Computed values

Formula & Space group & Case & Functional & Remark & Result \\
\hline
Ca2Ge3O8 & C2/m, No. 12 & Li-for-Ca substitution, defect formation energy minimized over growth conditions & r2SCAN with HSE06 band edges & further charges may be stable & charge-state +1 formation energy (EF at the VB maximum) 1.68 eV; charge-state 0 formation energy (EF at the VB maximum) 1.74 eV; charge-state -1 formation energy (EF at the VB maximum) 3.31 eV \\
hexagonal K3As(10-11)/cubic CrN(100) stack & - & - & r2SCAN+rVV10 & - & work of separation per unit area 0.465 J m-2; shortest nearest-neighbor distance across the interface 2.84 Å; interface dipole potential step ΔV -1.56 eV \\
Ti4MoRh3 & I4/mmm, No. 139 & - & r2SCAN & - & number of 3d electrons per titanium atom in filled states 2.8; centre of gravity of the occupied Ti 3d states with respect to the Fermi energy -2.61 eV; number of 4d electrons per molybdenum atom in filled states 5.6; centre of gravity of the occupied Mo 4d states with respect to the Fermi energy -2.15 eV; number of 4d electrons per rhodium atom in filled states 8.3; centre of gravity of the occupied Rh 4d states with respect to the Fermi energy -3.64 eV \\
Mg2HfVO6 & P1 & - & r2SCAN+U & - & upper-bound estimate of the polarization reversal barrier Eb 87.2 meV/atom \\
Ca2Au2AsP & C2/m, No. 12 & - & r2SCAN & - & GH 36.65 GPa; E_VRH 94.19 GPa; highest Γ-point phonon frequency of the simulation cell 301.4 cm⁻¹; Poisson's ratio from the Hill-averaged bulk and shear moduli 0.285; longitudinal sound speed in the polycrystalline material 4.050 km s⁻¹; transverse acoustic velocity vT in polycrystalline form 2.221 km s⁻¹ \\
Na2Si2O5 & P21/c, No. 14 & - & r2SCAN & - & pressure coefficient of the band gap dE_g/dP 75.0 meV/GPa; theoretical band-gap deformation potential dE_g/d ln V -3.66 eV; theoretical logarithmic volume derivative of the minimum direct bandgap -3.87 eV; bulk modulus 48.8 GPa \\
K3Ca(HPO4)(PO4) & Cm, No. 8 & - & HSE06+D3 & - & theoretical minimum direct energy gap 6.98 eV; mass density 2.85 g/cm3; signed distance to the hull of all other phases (positive above) -24 meV/atom \\
CaGe2O5 & Pbam, No. 55 & - & GW (G0W0@r2SCAN) & - & theoretical bandgap 5.7 eV \\
Cs3Mg2CdF9 & P-3m1, No. 164 & - & r2SCAN & - & electron mass m* in the basal (ab) plane 0.66 mₑ; electron effective mass along c 0.75 mₑ \\
HfPd4Au3 & P4/mmm & - & r2SCAN & - & C11 233 GPa; C12 135 GPa; C13 152 GPa; C33 222 GPa; C44 83.9 GPa; C66 64.9 GPa \\
mu-Ta7Co6 & - & +2% uniaxial deformation along [0001] & EAM (force field) & - & V/N 15 Å^3/atom \\
Ca2NiAs2 & Cmc21 & - & r2SCAN & - & theoretical bandgap 0.0 eV \\
AgZn2GaSe4 & I-42m, No. 121 & - & r2SCAN & - & principal EFG component Vzz at the Ag site 2.38 ×10²¹ V/m²; Ag quadrupolar asymmetry parameter ηQ 0.00; principal EFG component Vzz at the Zn site 1.15 ×10²¹ V/m²; Zn quadrupolar asymmetry parameter ηQ 0.00; Zn NQCC (absolute value) 3.40 MHz; frequency of the uppermost Zn NQR line 1.02 MHz \\
Bi2Ru2O7 & Fd-3m, No. 227 & wavelength: 633, thickness: 10 & PBEsol & - & reflectivity difference ΔR between polarisations at λ = 633 nm 0 points; spectrally averaged (400–700 nm) volume-normalised absorption of a small nanosphere in water 19.3 μm² per μm³; spectrally averaged (700–1350 nm) volume-normalised absorption of a small nanosphere in water 14.74 μm² per μm³; mean interband contribution to Im ε between 800 and 2500 nm 36.3 \\
RbKNiH6 & P3m1, No. 156 & - & r2SCAN+rVV10 shifted to the HSE06 gap & - & direct absorption onset at α = 1 μm⁻¹ 4.36 eV; theoretical absorption onset relative to the band gap 0.07 eV; direct absorption onset at α = 10 μm⁻¹ 4.67 eV; α_dir(589 nm) 0.00 per μm; photovoltaic efficiency limit of a 0.5 μm film from direct optical transitions 0.0 % \\
C4H10ClNO & P-1, No. 2 & - & r2SCAN+rVV10 shifted to the HSE06 gap & - & refractive index n for 589 nm light polarised nearly perpendicular to (010) 1.59; n(589 nm) at 48° from c 1.61; n (λ = 589 nm, E at 33° to a) 1.62 \\
Hf6GeAs3P2 & C2/m, No. 12 & - & r2SCAN & - & Hf 5d partial density of states at the Fermi level per eV per Hf atom 0.57; Ge 4s partial density of states at the Fermi level per eV per Ge atom 0.007; Ge 4p partial density of states at the Fermi level per eV per Ge atom 0.090; As 4s partial density of states at the Fermi level per eV per As atom 0.008; As 4p partial density of states at the Fermi level per eV per As atom 0.11; P 3p partial density of states at the Fermi level per eV per P atom 0.062 \\
Rh2HfAl & Fm-3m, No. 225 & - & r2SCAN & - & average Bader charge of Rh -1.66 e; average Bader charge of Hf 1.74 e; average Bader charge of Al 1.58 e \\
Sc2IrPt3Ge4 & P-4m2, No. 115 & - & r2SCAN & - & ρλ along the worst axis 15.4 ×10⁻¹⁶ Ω m² \\
(0 0 1) Sr2CuMnO3S surface & P4/nmm, No. 129 & O-terminated, with Sr beneath & r2SCAN & - & specific surface energy 0.8 J m-2 \\
Bi2Cu2O2TeS & P4mm & (102) surface, ending in O over Cu and Te & r2SCAN & - & electron work function 3.9 eV \\
TiRu7O16 & Immm, No. 71 & T = 300 K & r2SCAN & - & upper cut-off frequency enclosing 50% of the integrated spectral thermal conductivity κ(ω) 73 cm⁻¹; upper cut-off frequency enclosing 90% of the integrated spectral thermal conductivity κ(ω) 207 cm⁻¹ \\
CaRuCuSi2 & I-4m2, No. 119 & - & MACE-MPA-0 (machine-learned potential) & without LO-TO splitting & highest-frequency Γ mode without LO–TO splitting 325 cm⁻¹ \\
Ag4GaSn & Imma, No. 74 & - & r2SCAN & - & principal EFG component Vzz at the Ga site 9.03 ×10²¹ V/m²; Ga quadrupolar asymmetry parameter ηQ 0.81; Ga NQCC (absolute value) 37.3 MHz; frequency of the uppermost Ga NQR line 20.6 MHz; principal EFG component Vzz at the Sn site 9.77 ×10²¹ V/m²; Sn quadrupolar asymmetry parameter ηQ 0.86 \\